tetragonal Rh5Ni4 (I4/mmm) was studied in r2SCAN meta-GGA, where its width of the hyperbolic region equals 0.00 eV and its absorptive part ε2 of the interband dielectric function averaged from 800 to 2500 nm equals 77.